## ordered InSb0.5As0.5 [P-4m2, no. 115]
r²SCAN+rVV10 results
barycentre of the filled part of the Sb 5p band referenced to the Fermi energy: -2.45 eV
As 4s orbital occupancy per atom: 1.5
barycentre of the filled part of the As 4s band referenced to the Fermi energy: -10.86 eV
As 4p orbital occupancy per atom: 3.7
barycentre of the filled part of the As 4p band referenced to the Fermi energy: -2.79 eV

## AgSn2TeSe2 [Cmc21]
r²SCAN+rVV10 results
barycentre of the filled part of the Te 5s band referenced to the Fermi energy: -11.15 eV
Te 5p orbital occupancy per atom: 4.4
barycentre of the filled part of the Te 5p band referenced to the Fermi energy: -2.56 eV
Se 4p orbital occupancy per atom: 4.5
barycentre of the filled part of the Se 4p band referenced to the Fermi energy: -2.91 eV

## SnV4Te8 [F-43m, no. 216]
r²SCAN+rVV10 results
barycentre of the filled part of the Te 5s band referenced to the Fermi energy: -11.26 eV
Te 5p orbital occupancy per atom: 4.4
barycentre of the filled part of the Te 5p band referenced to the Fermi energy: -2.83 eV

## CsAm2Cl8 [C2/m, no. 12]
r²SCAN+rVV10 results
barycentre of the filled part of the Cl 3p band referenced to the Fermi energy: -2.04 eV

## Sc4AlC2Bi [P-6m2, no. 187]
r²SCAN results
barycentre of the filled part of the Bi 6s band referenced to the Fermi energy: -11.46 eV
Bi 6p orbital occupancy per atom: 3.6
barycentre of the filled part of the Bi 6p band referenced to the Fermi energy: -3.26 eV

## Na2Cr2PaS6 [C2/m]
r²SCAN results
barycentre of the filled part of the S 3p band referenced to the Fermi energy: -3.89 eV

## LaTaSe3 [C2/m, no. 12]
r²SCAN results
barycentre of the filled part of the Se 4p band referenced to the Fermi energy: -3.23 eV

## GeVSe3 [P2_1/m, no. 11]
r²SCAN+rVV10 results
barycentre of the filled part of the Se 4p band referenced to the Fermi energy: -3.07 eV